Calculated properties

Calculations on the 155Gd nuclear gamma resonance (NGR) spectrum of GdRu2U in P4/mmm with r²SCAN yield a Gd Mössbauer isomer shift with respect to a source in SmPd3 of 0.10 mm/s, a Gd Mössbauer quadrupole coupling constant e²qQ of -2.34 mm/s, a Vzz(Gd) of -5.33 ×10²¹ V/m² and a (Vxx − Vyy)/Vzz at the Gd site of 0.00.
Calculations on NiRh5V6 in Immm with r²SCAN yield an electronic DOS at the Fermi energy of 0.75 per eV per atom.
With GGA-PBEsol, we obtain for BaCo2Si2 in I4/mmm a frequency of the lowest Γ-point optical mode (negative values denote imaginary frequencies) of 119.5 cm^-1, a phonon contribution to the basal-plane electrical resistivity at room temperature of 26.61 μΩ·cm, a c-axis ρe-ph at room temperature of 13.05 μΩ·cm, a total EPC strength λ of 0.175 and an electronic mean free path at room temperature of 12.72 nm.
With HSE, we obtain for Ac3O8Rb4Y in R-3m a computed energy gap including spin-orbit interaction of 3.89 eV.
Calculations on Sn3Sr in R-3m with r²SCAN yield a number of electrons in occupied 5s states per Sn atom of 1.7, a tin 5s band centre (filled states only, Fermi level at zero) of -6.82 eV, a number of electrons in occupied 5p states per Sn atom of 2.7 and a tin 5p band centre (filled states only, Fermi level at zero) of -2.60 eV.
Calculations on Fe2Hf3Nb in P4/mmm with r²SCAN yield a density of states at the Fermi level with spin-orbit coupling of 0.61 per eV per atom and a spin-orbit-corrected cohesive energy E_coh of 5.66 eV per atom.
Calculations on substitutional bromine on the selenium site (BrSe) in cubic FeSe2 with r2SCAN with HSE06 band edges yield a (+/0) defect level above the top of the valence band of 1.48 eV and a (+/0) defect level below the bottom of the conduction band of 0.10 eV.
With r2SCAN shifted to the HSE06 gap, we obtain for HfO6TeZn in P-31c a refractive index at 589 nm (E ⊥ c) of 2.06 and a refractive index along the c axis at 589 nm of 1.93.